Calculated properties

K₂TiSi₄O₁₁ (space group I4, #79) by r²SCAN -> unit cell volume (Z = 4) 993.6 Å³